r2SCAN+rVV10 shifted to the HSE06 gap gives C7H9ClN4O4S (space group #2) a theoretical energy difference ΔE (absorption onset minus band gap) of 0.11 eV, a photon energy at which the direct absorption coefficient reaches 10 μm⁻¹ of 2.94 eV, a direct absorption coefficient at 589 nm of 0.00 per μm and a η_max of an ideal 0.5 μm thick solar cell (direct transitions only) of 6.2 %. r2SCAN gives Mo3Te4 (space group #148) (remark: may be too low, without LO-TO splitting) a phonon cutoff frequency of 264 cm^-1. r2SCAN gives NaRaScB2O6 (space group #148) an EFG V_zz (Na) of 2.29 ×10²¹ V/m², an EFG asymmetry parameter η at the Na site of 0.00, an absolute value of eQV_zz/h at the sodium nucleus of 5.75 MHz, a highest NQR transition frequency for Na of 2.87 MHz, an EFG V_zz (Ra) of 17.9 ×10²¹ V/m² and an EFG asymmetry parameter η at the Ra site of 0.00. r2SCAN+rVV10 gives Cu2Ca3O4Br2 (space group #139) an average on-site force constant of Ca of 104 N/m, an average on-site force constant of Cu of 248 N/m, an average on-site force constant of O of 159 N/m and an average on-site force constant of Br of 55 N/m. r2SCAN+D3(BJ) predicts that an atomically thin sheet of NiPtS4 (space group #10) (2 layers) has a cleavage energy of 0.45 J m-2. r2SCAN predicts that GaIr5Sc4 (space group #123) has a Fermi-level DOS including spin-orbit effects of 0.20 per eV per atom. r2SCAN+U gives NiCa2O4 (space group #139) (remark: metallic, and in good metals electrons carry most of the heat) a B/G of 1.81, a speed of sound (longitudinal) of 7.49 km s⁻¹, a v_t of 4.23 km s⁻¹, a Debye sound velocity v_D of 4.70 km s⁻¹, a characteristic Debye temperature Θ of 621 K and a minimal lattice thermal conductivity (k_min) of 1.7 W/(m K). r2SCAN gives GaRhU (space group #189) a cell volume per atom of 18.8 A^3/atom.